Computed values

[r2SCAN+U] BiCuO2 (C2/c, monoclinic): formation energy = -0.99 eV per atom
[PBEsol] Ga6N2P2SbAs (P1): formation energy = -0.21 eV per atom
[r2SCAN+U+rVV10] CuFe2Cl8 (C2/m, monoclinic): formation energy = -0.88 eV per atom
[r2SCAN] Y5Ag2Ga2 (Cmce, orthorhombic): formation energy = -0.46 eV per atom
[r2SCAN+U] TlPuVO6 (C2, monoclinic): formation energy = -2.27 eV per atom
[r2SCAN+rVV10] BaAcAsTe (R3m, rhombohedral): formation energy = -1.87 eV per atom
[r2SCAN] Ca8Pd2Cu (Cm, monoclinic): formation energy = -0.24 eV per atom
[MACE-MPA-0 (machine-learned potential)] Sr2P2O5 (Immm, orthorhombic) (remark: doubtful: it relaxed to a cell whose proportions differ from the given one's by over 8%): formation energy = -2.07 eV per atom
[PBEsol] PbSn5S6 (C2/m, monoclinic): formation energy = -0.49 eV per atom
[HSE06] KPbTlBr6 (P312): formation energy = -1.06 eV per atom
[PET-OMat-S (machine-learned potential)] Ti3Cu2Al (P4/mmm): formation energy = -0.18 eV per atom
[r2SCAN] SrBr2 (Pbca, orthorhombic): formation energy = -2.42 eV per atom; vs experiment: SrBr2 (P4/n): formation enthalpy = -2.47 eV/atom (298 K)